Simulation summary

Cu12 Sn1 Zn3 (P4/mmm, No. 123) / PET-OMAD-S (machine-learned potential) / unit-cell volume: 196.5 Å³ / number of atoms in the cell: 16
B2 CdY (Pm-3m, No. 221) / DFT (PBEsol) / unit cell volume: 50.19 Å³ / number of atoms in the cell: 2
Be4 Ge5 Sb6 Se1 (F-43m, No. 216) / HSEsol / unit cell volume: 1494 Å³ / number of formula units Z: 4
Ta4CN3 (P2/m) / r2SCAN meta-GGA / unit cell volume (Z = 1): 85.51 Å³
Bi2 Ni1 Pt1 (P-3m1, No. 164) / PET-OMat-S (machine-learned potential) / cell volume V (4 atoms): 86.69 Å³
Sc2Co (I4/mcm) / HSE06 hybrid DFT / cell volume V (12 atoms): 222.1 Å³
O7 W2 Y2 (C2/m, No. 12) / r²SCAN+U / volume of the unit cell (Z = 4): 547.4 Å³
WRh3 (Pm-3m) / DFT (PBEsol) / unit cell volume (4 atoms): 55.60 Å³ / volume per atom: 13.90 Å³
Ge2SiO6 (P-31m) / r2SCAN meta-GGA / unit-cell volume (9 atoms): 77.04 Å³
Al(OH)3 (R-3c) / r²SCAN+rVV10 / unit cell volume (hexagonal axes, 42 atoms): 305.8 Å³
O6 Pb2 Sr1 Te1 (Fm-3m, No. 225) / DFT (PBE) / conventional cell volume: 634.4 Å³ / number of atoms in the cell: 40 / volume per atom: 15.86 Å³
Nb9O21(AsO4) (I-4) / r²SCAN+rVV10 / unit cell volume: 941.5 Å³ / number of formula units Z: 2
InGa3Sb2As2 (P3m1) / r2SCAN meta-GGA / unit cell volume: 218.6 Å³ / number of formula units Z: 1
Ir3 La1 Si1 Y1 (R-3m, No. 166) / r2SCAN meta-GGA / volume of the conventional unit cell (hexagonal axes, 36 atoms): 649.1 Å³
Mn5 Si6 V5 (P31m, No. 157) / DFT (PBE) (remark: not the ground state) / unit cell volume (Z = 1): 199.9 Å³
Cd2 S1 Te1 (I-42d, No. 122) / CHGNet 0.3.0 (machine-learned potential) / volume of the conventional unit cell: 496.6 Å³ / number of formula units Z: 4